Computed values

At the PET-MAD-S 1.6 (machine-learned potential) level, TiSi2N4 (#160) shows a unit-cell volume (hexagonal axes, 42 atoms) of 386.2 Å³ and a volume per atom of 9.195 Å³. According to optB88-vdW, Ba2ZrS4 (#139) has a cell volume of 390.2 Å³ and a number of atoms in the cell of 14. According to GGA-PBEsol, CsAgCdSe2 (#67) has a unit cell volume (20 atoms) of 596.9 Å³. According to HSE, NaMnF3 (P1) has a conventional cell volume (30 atoms) of 403.8 Å³. According to r²SCAN, La2Zn3Ge4 (#64) has a unit cell volume (Z = 4) of 733.7 Å³. At the r²SCAN level, CsKAg2Te2 (#164) shows a unit cell volume of 208.3 Å³, a number of formula units Z of 1 and a volume per atom of 34.72 Å³. According to r²SCAN, Ta6W5Ir (Immm) has a unit cell volume (24 atoms) of 399.6 Å³. According to r²SCAN+rVV10, C9H3Cl4NO2 (P212121) has a cell volume V (76 atoms) of 1059 Å³. At the r²SCAN+rVV10 level, C16H6O8Pb2 (C2/m) shows a volume of the conventional unit cell (Z = 2) of 695.0 Å³ and a volume per atom of 10.86 Å³. At the OFR2 level, IrRu3 (#194) shows a unit cell volume (8 atoms) of 108.5 Å³ and a volume per atom of 13.56 Å³. At the r²SCAN level, SrZrO3 (R-3) shows a unit-cell volume (hexagonal axes) of 449.7 Å³, a number of formula units Z of 6 and a volume per atom of 14.99 Å³. According to GGA-PBEsol, GaB3As2BiSb (#8) has a cell volume of 297.7 Å³ and a number of formula units Z of 2.